Computed values

Calculations on TbGa3(BO3)4 [R32] (start: r²SCAN, carriers: electrons) with G0W0@r2SCAN, with spin-orbit coupling where it matters, averaged at 300 K, over all directions (remark: without spin-orbit coupling) yield a mean electron mass by G0W0 of 0.38 mₑ.